Calculations on tetragonal AuHf4Pd in P4/mmm, no. 123 with DFT-r2SCAN yield a volume of 19.8 Å³ per atom.
With r2SCAN+rVV10, we obtain for amorphous germanium-selenium-sulfur (33 at.% Ge, 30 at.% Se and 37 at.% S) (remark: a learned potential made the glass) a harmonic heat capacity (100 K) of 0.238 J/(g K), a harmonic heat capacity (150 K) of 0.304 J/(g K), a harmonic heat capacity (200 K) of 0.342 J/(g K), a harmonic heat capacity (250 K) of 0.366 J/(g K), a harmonic heat capacity (300 K) of 0.380 J/(g K) and a harmonic heat capacity (400 K) of 0.396 J/(g K).
With r2SCAN+rVV10 with HSE06 band edges, we obtain for Pnma YCuS2(100) on P-4m2 AlGaAs2(001) [zincblende (100)] a valence offset (film less substrate) of -1.11 eV and a conduction offset (film less substrate) of -0.209 eV.
Calculations on cyclododecasulfur (sulfur) (under 4.5 GPa pressure) with r2SCAN+D3(BJ) yield a mean electron effective mass of 0.47 electron masses.
Calculations on triclinic CrMn2O6Zn in P1, no. 1 with r2SCAN+U yield a volume of 9.9 Å³ per atom.
With DFT-r2SCAN, we obtain for β-uranyl sulfate a bulk over shear modulus of 1.44, a longitudinal sound speed of 3.23 km/s, a transverse sound speed of 1.94 km/s, a mean sound speed of 2.15 km/s, a Debye temperature of 256 K and a minimum lattice thermal conductivity of 0.64 W/(m K).
Calculations on orthorhombic F5GaNa2 in Cmcm, no. 63 with DFT-r2SCAN yield an energy above hull of 32 meV/atom, a cohesive energy of 4.15 eV/atom and a density of 3.06 g/cm³.
With PET-OMAD-S (machine-learned potential), we obtain for tetragonal ordered Cd0.5Hg0.5Se in I-42d, no. 122 an elastic constant C44 of 21.81 GPa, a Poisson's ratio (Hill average) of 0.369, a longitudinal speed of sound in a polycrystal of 3.193 km/s, a transverse speed of sound in a polycrystal of 1.453 km/s and an elastic Debye temperature of 159.7 K.
With r2SCAN+U, we obtain for monoclinic MgO8Sc2V2 in C2, no. 5 a mean electron effective mass of 6.90 electron masses.
Calculations on monoclinic AuBi2Sr2 in C2/m, no. 12 with r2SCAN+rVV10 yield a states at the Fermi level per eV per atom of its element (Sr 4d) of 0.080, a states at the Fermi level per eV per atom of its element (Au 5d) of 0.036, a states at the Fermi level per eV per atom of its element (Bi 6s) of 0.015 and a states at the Fermi level per eV per atom of its element (Bi 6p) of 0.18.
With DFT-r2SCAN, we obtain for orthorhombic IrPt2V in Ama2, no. 40 a Curie Weiss temperature of 135 K.
With DFT-r2SCAN, we obtain for monoclinic CuNa2O7P2 in P21/c, no. 14 a magnetisation of 0.077 T.